Formula  Space group  Method  Formation enthalpy [eV/atom]
Cd2MgZnS2Se2  Pm  r2SCAN  -1.01
RbZn2(BO3)Br2  R32, no. 155  r2SCAN  -1.92